Calculated properties

Within r²SCAN, ScCoRuAl [F-43m] is found to have a magnetic moment of 0.00 μB per formula unit.
orthorhombic Mg3Rh8In4Sn3 [Cmmm, No. 65] was studied in r²SCAN, where its net magnetic moment equals 0.00 μB per formula unit.
rhombohedral Sr5Sm2Rh [R-3m, No. 166] was studied in r²SCAN (remark: 4f moments left out), where its magnetic moment per formula unit equals 0.93 μB.
BaPrAlO4 [I4mm] was studied in r²SCAN (remark: doubtful: the cell isn't fully relaxed; another spin order may be lower), where its total spin moment equals 2.00 μB/formula unit.
scheelite-type BaWO4 [I41/a] was studied in GGA-PBEsol, where its net magnetic moment per f.u. equals 0.00 μB.
Within MS-B86bl, monoclinic NiCu2AgAl [Pm, No. 6] is found to have a net moment per formula unit of 0.37 μB.
Within GGA-PBE, orthorhombic cobalt monoaluminide [Pmm2, No. 25] (remark: another spin order may be lower) is found to have a total magnetic moment per formula unit of 0.82 μB.
Within r2SCAN+U, tetragonal HfMoO4 [I4_1/a, No. 88] is found to have a net magnetic moment of 2.00 μB per formula unit.